Simulation summary

hexagonal Sc$_2$AsSe [P6$_3$/mmc], on the lattice of Sc2AsTe by GGA-PBEsol => density of states within about 0.2 eV of the Fermi level 0.542 states/eV per atom
monoclinic C$_8$H$_5$CrNO$_3$ [P2$_1$/c] by r2SCAN+rVV10 => mean Bader charge (N) -1.24 e, mean Bader charge (H) 0.13 e, mean Bader charge (Cr) 1.19 e, mean Bader charge (C) 0.39 e, mean Bader charge (O) -1.22 e
monoclinic Sn$_2$Cd$_4$Se$_3$Te$_3$ [Cm] by GLLB-SC => electron effective mass 0.40 m_e
monoclinic IrSnSe$_4$ [C2/m], +1.6% biaxial strain in the (100) plane, other dimensions held by rVV10 => lowest optical phonon at the zone centre (negative if imaginary) 57.09 cm⁻¹
monoclinic CrSbSe [P2$_1$/c] by r2SCAN meta-GGA => largest spin moment within a sphere 3.05 μB, best other order less best altermagnet -62 meV per magnetic atom
ordered Rb0.25K0.5Na0.25I [P2/m] by r2SCAN+rVV10 => distance to the next valence band 0.00 eV
hexagonal DyMn$_6$Ge$_6$ [P6/mmm] by r2SCAN meta-GGA => states at the Fermi level 0.25 per eV per atom
zinc blende CoO [F$\bar{4}$3m] by r2SCAN+U => magnetic moment 0.00 μB/atom
A15 Nb3Ge [Pm-3n] by r2SCAN meta-GGA => formation energy -0.34 eV/atom
HgAlICl4 [C2/m] by r2SCAN+rVV10 => quadrupole coupling size (I) 1092 MHz, highest NQR line (I) 299 MHz
trigonal CrTi$_2$MoN$_4$ [P3m1] by r2SCAN meta-GGA (remark: doubtful: the average over energy may be far from the value at the Fermi level itself, and can even change the other way) => density of states within about 0.2 eV of the Fermi level 0.634 states/eV per atom
ZrAlSb2 [Amm2] by r2SCAN meta-GGA => colour CIELAB (L*) 76, colour CIELAB (a*) 1, colour CIELAB (b*) -1, colour CIELAB (C*) 2